First-principles data

| crystal | space group | case | measured | method | remark | formation enthalpy [eV per atom] |
|---|---|---|---|---|---|---|
| Ba2NiMnO6 | R-3m | - | - | r2SCAN meta-GGA | - | -2.2 |
| Tl2F3 | P2_1/c | - | - | r2SCAN+rVV10 | - | -2.0 |
| NdZnPO | R-3m | - | - | r2SCAN meta-GGA | - | -2.0 |
| thallous borohydride | Cmcm | - | - | r2SCAN meta-GGA | - | -0.1 |
| PbSiGe2 | P3m1 | - | - | DFT-LDA | doubtful: it includes the strain energy of another functional's geometry | 0.3 |
| PtIn6Ga2O8 | Fm-3m | - | - | r2SCAN+rVV10 | - | -1.7 |
| K2Cd2SnSb | P-6m2 | - | - | r2SCAN meta-GGA | - | -0.3 |
| Lu2AgTaO6 | R3 | - | - | r2SCANh | - | -3.1 |
| Pt3CuB | P-62m | - | - | r2SCAN meta-GGA | - | -0.2 |
| Ge4S2SeTe | Pmmm | - | - | r2SCAN meta-GGA | - | 0.0 |
| BaSrPt2As2 | P-3m1 | 3 + 3 superlattice | - | DFT-LDA | - | -1.0 |
| BaBiTeS2 | P2_1/m | - | - | r2SCAN+rVV10 | - | -1.2 |
| In2PSb | P-4m2 | - | - | DFT-LDA | - | -0.1 |
| BaCaSi | P4/nmm | - | - | r2SCAN meta-GGA | - | -0.5 |
| Nb4MoOs3 | Im-3m | - | - | DFT (PBE) | - | -0.2 |
| Hf10Mo3Si | P6_3/mmc | - | - | r2SCAN meta-GGA | - | -0.2 |
| AgCu2SbTe4 | I-42m | - | - | r2SCAN meta-GGA | - | -0.1 |
| LuTaO4 | I41/amd | - | - | r2SCAN meta-GGA | - | -3.4 |
| TaRuRhAl | P4mm | - | - | r2SCAN+rVV10 | doubtful: it includes the strain energy of another functional's geometry | -0.7 |
| RbMo2SbO8 | P2/c | - | - | r2SCAN+rVV10 | - | -2.0 |
| ReC2 | P6_3/mmc | - | - | DFT (PBEsol) | - | 1.3 |
| ZrVW | Cmcm | - | - | DFT (PBE) | - | -0.1 |
| rubidium chlorate | R3m | - | formation enthalpy -392.4 kJ/mol (298 K) | HSE06 hybrid DFT | - | -0.7 |
| NaNbO2 | P6_3/mmc | - | - | r2SCAN+rVV10 | - | -2.5 |
| ZrIrSi | Pnma | - | - | r2SCAN meta-GGA | - | -1.2 |
| LiBaAuSb2 | P4/nmm | - | - | r2SCAN meta-GGA | - | -0.8 |
| Li2CoBr4 | Cmmm | - | - | r2SCAN+rVV10 | - | -1.3 |
| Sc2NCl2 | R-3m | - | - | rev-vdW-DF2 | - | -2.2 |
| sodium triborate | I-42d | - | NaB3O5 (monoclinic, P21/c): formation enthalpy -2299.1 kJ/mol (298 K) | r2SCAN+rVV10 | - | -2.6 |
| LuOsC | P4/mmm | - | - | r2SCAN+rVV10 | - | -0.3 |
| Na4I3Br | Pm-3m | - | - | TPSS | - | -1.5 |
| Mg2ZrBr6 | P3m1 | - | - | r2SCAN+rVV10 | - | -1.6 |